DFT results

Crystal & Symmetry & Theory & Total DOS at the Fermi energy calculated with SOC [per eV per atom] \\
\hline
RbKBiO3 & C2/c & DFT (r2SCAN) & 0.17 \\
Ca4Pt4Ge3 & C2/c & DFT (r2SCAN) & 0.27 \\
BaAuIn2 & Cmcm & DFT (r2SCAN) & 0.46 \\
CaPtAuAl5 & Imm2 & DFT (r2SCAN) & 0.24 \\
Cu2InTe3 & Imm2 & r²SCAN+rVV10 & 0.42 \\
Pd3Pt4In & C2/m & DFT (r2SCAN) & 1.09 \\
Ba3TiTa2O9 & P-1 & r²SCAN+U & 0.03 \\
Sr2AgAu6Si & C2/m & DFT (r2SCAN) & 0.39 \\